Calculated properties

According to r²SCAN+rVV10, Pd(IO3)2 (palladium iodate) (Pbca) has an effective mass of holes in the b direction of 2.4 m_0 and a hole effective mass along a of 3.1 m_0.

According to r²SCAN+U+rVV10, Co9FeO20 (P-1) has a hole effective mass along a of 7.5 m_0.

According to r²SCAN+rVV10, SrAgSeBr (R-3m) has a hole effective mass m_h* in the (001) plane of 1.6 m_0 and a hole effective mass along c of 16 m_0.

According to r²SCAN, ordered CuIn0.5Ga0.5Se2 (I-4) has a hole effective mass m_h* in the (001) plane of 0.81 m_0 and a hole effective mass along c of 0.77 m_0.